Computed values

We ran r2SCAN+rVV10 and r2SCAN on ordered Hg0.4Cd0.6Se0.2S0.8 (space group I-4m2) and found that its average electronic contribution to the dielectric constant is 7.54.
We ran DFT-r2SCAN on Ho2OSeF2 (space group P63/m) and found that its average electronic contribution to the dielectric constant is 4.42.
We ran DFT-r2SCAN on SrCu2SiSe4 (space group I222) and found that its average electronic contribution to the dielectric constant is 6.88.
We ran DFT-r2SCAN on Sr2ZnO3 (space group C2/c) and found that its average electronic contribution to the dielectric constant is 3.70, its orientationally averaged static dielectric constant ε(0) is 14.9, its mean polar optical phonon energy is 53 meV and its average phonon energy ⟨ħω⟩ is 32 meV.
We ran DFT-r2SCAN on SrCaHfTiO6 (space group F-43m) and found that its average electronic contribution to the dielectric constant is 4.73.